DFT results

* cubic MoSc in Pm-3m: r2SCAN+rVV10 total magnetic moment per formula unit 0.00 μB
* MgTa2N in P63/mmc: r2SCAN meta-GGA net magnetic moment 0.00 μB per formula unit
* hexagonal Ga₂Mo₄C₃ in P-6m2: r2SCAN meta-GGA net moment 0.00 μB/formula unit
* NaY2Al7C7 in R3m: r2SCAN meta-GGA total spin moment 0.00 μB/formula unit